{"formula": "C16H14O5", "sg": "P-1, no. 2", "xc": "r2SCAN+rVV10 shifted to the HSE06 gap", "theoretical E_onset − Eg [eV]": 0.13, "absorption threshold for vertical transitions at α = 10 μm⁻¹ [eV]": 2.61, "linear absorption coefficient (direct transitions, 589 nm) [per μm]": 0.00, "ideal solar cell efficiency η (thickness L = 0.5 μm, direct absorption) [%]": 9.5}
{"formula": "Mo3PtS7Te", "sg": "Pm, no. 6", "case": "+2.4% uniaxial deformation along [100]", "xc": "r2SCAN+D3(BJ)", "distance from tellurium to the furthest atom in its first coordination sphere [Å]": 2.735, "mean lateral strain ε_lat [%]": -0.458}
{"formula": "CaCu11", "sg": "I4_1/amd, no. 141", "xc": "r²SCAN", "mass density [g/cm^3]": 7.72, "energy above the lowest-energy combination of other phases [meV per atom]": 23, "cohesive energy Ec [eV/atom]": 3.78, "electronic density of states at the Fermi level N(EF) [per eV per atom]": 0.30}
{"formula": "Y2ScAlN4", "sg": "C2/m, no. 12", "xc": "GGA-PBEsol", "arithmetic mean of the Voigt and Reuss shear moduli [GPa]": 114.7, "E_Hill [GPa]": 286.0, "Poisson's ratio (Voigt–Reuss–Hill average)": 0.247, "vL (polycrystal) [km/s]": 8.058, "transverse wave speed cT in a polycrystalline solid [km/s]": 4.670}